Calculated properties

Q: What does r2SCAN meta-GGA give for Ag1 Ca2 Pd3 Sn4 [P-4m2, No. 115]?
A: The ε″ (interband, 3 eV) is 4.5 and the ε″ (interband, 5 eV) is 6.5.

Q: What does r2SCAN meta-GGA give for In1 Mg5 Pt6 [Immm, No. 71]?
A: The ε″ (interband, 0.5 eV) is 28, the ε″ (interband, 0.75 eV) is 20, the ε″ (interband, 1 eV) is 21, the ε″ (interband, 1.25 eV) is 18, the ε″ (interband, 1.5 eV) is 17 and the ε″ (interband, 2 eV) is 15.